DFT results

formula  symmetry  system  functional  remark  result
SnInYLa  Amm2  -  r2SCAN  -  volume-specific absorption cross-section σ_abs/V of a small sphere in H₂O (400–700 nm) 15 μm²/μm³; volume-specific absorption cross-section σ_abs/V of a small sphere in H₂O (700–1350 nm) 5.4 μm²/μm³
Sc2O7Te2  C2/c  -  r2SCAN  -  calculated band-gap energy 3.94 eV
CoSF  P2/m  -  r2SCAN shifted to the HSE06 gap  -  calculated E_onset − Eg 0.16 eV; direct absorption onset at α = 10 μm⁻¹ 2.71 eV; optical absorption coefficient for vertical transitions at a wavelength of 589 nm 0.00 per μm; theoretical maximum power conversion efficiency of a 0.5 μm thick solar cell from direct absorption 12.8 %
NaRuO2  C2/m  -  r2SCAN  -  net magnetization 0.25 μB/atom
Zr6CN5  P-3m1  at the lattice parameters of Ti6CN5  PBEsol  -  bulk resistivity at room temperature 6.5 μΩ-cm
Sr2UP3  C2/m  -  r2SCAN+rVV10  -  E_form -1.32 eV/atom
ZnIrCoNb  F-43m  (100) surface plane, half a layer of CoIr termination above NbZn  r2SCAN  -  WF 4.27 eV
Li4P2O7  P-1  at 300 K  r2SCAN  -  grain-interior phonon thermal conductivity parallel to a at 100 nm grain size 3.9 W/(m·K); grain-interior phonon thermal conductivity parallel to b at 100 nm grain size 3.5 W/(m·K); c-axis lattice thermal conductivity of a single 100 nm grain 3.8 W/(m·K)
Au4AgPd  P-1  -  r2SCAN  -  average Pd Bader charge 0.07 e; average Ag Bader charge 0.27 e; average Au Bader charge -0.09 e
AgPdS2O8  C2/m  at T = 300 K  r2SCAN  -  third- to second-order force ratio F3/F2 in percent at classical thermal displacements 14
Bi2SmLi  P4/nmm  -  r2SCAN  4f levels left out  calculated band-gap energy 0.00 eV
Sr2SiGeO6  P4/mmm  1 + 1 superlattice  SevenNet-l3i5 (machine-learned potential)  -  G_VRH 115.5 GPa; Young's modulus E in the Hill approximation 285.9 GPa; Poisson's ratio (Hill) 0.238; aggregate compressional wave velocity VP 7.654 km/s; vt (polycrystal) 4.488 km/s; Debye temperature from elastic constants 670.7 K